{"compound": "cubic LiAlSi(110)", "space_group": "F-43m", "method": "DFT-r2SCAN", "remark": "on (110), next to Al and Si", "barrier to splitting adsorbed H2 in r2SCAN [eV]": 0.69, "barrier to splitting gaseous H2 in r2SCAN [eV]": 0.619, "transition-state energy for splitting H2 in r2SCAN [eV]": 0.62}